Computed values

| crystal | space group | theory | result |
|---|---|---|---|
| Ni2Pt5RhRu2 | No. 166 | PBEsol | unit-cell volume (hexagonal axes) 417.7 Å³; number of formula units Z 3; volume per atom 13.92 Å³ |
| In2Lu2S5Se | No. 8 | PET-OMat-S+D3(BJ) (machine-learned potential) | volume of the conventional unit cell 494.3 Å³; number of formula units Z 2 |
| MgO | Fm-3m | LDA | volume of the conventional unit cell 73.34 Å³; number of atoms in the cell 8 |
| Al3InSb4 | No. 69 | r2SCAN-L | unit cell volume (32 atoms) 792.7 Å³ |